First-principles data

Crystal; Space group; System; Functional; Remark; Result
SrZrSi2; Amm2; -0.5% biaxial strain in the (001) plane; DFT (PBEsol); -; "density of states at the Fermi level 0.511 states/eV per atom; mean Fermi velocity 4.032 10⁵ m/s; energy relative to the unstrained cell 0.549 meV/atom; mean in-plane stress, positive in tension -0.798 GPa"
intermetallic SrAg₄Cd; No. 187; -; r2SCAN meta-GGA; -; "spin polarisation of the current, negative for the minority spin 0.0 %; lowest plasma frequency of any direction 4.88 eV; highest plasma frequency of any direction 8.11 eV; resistivity times mean free path 13.4 10⁻¹⁶ Ω m²; resistivity times mean free path, along the best axis 7.9 10⁻¹⁶ Ω m²; resistivity times mean free path, along the worst axis 20.8 10⁻¹⁶ Ω m²"
ordered In₀.₅Al₀.₅Sb; No. 115; -; DFT (PBEsol); without LO-TO splitting; highest zone-center phonon frequency 308 cm-1
ordered In₀.₅Al₀.₅N; No. 160; (0001)-plane biaxial strain: -1.6%; DFT (PBEsol); -; "lowest optical phonon at the zone centre (negative if imaginary) 134.8 cm⁻¹; mean lattice thermal conductivity at 300 K 92.52 W/(m K); lattice thermal conductivity across the c axis at 300 K 104.8 W/(m K); lattice thermal conductivity along the c axis at 300 K 67.95 W/(m K); mean lattice thermal conductivity at 300 K with a single isotope of each element 93.44 W/(m K)"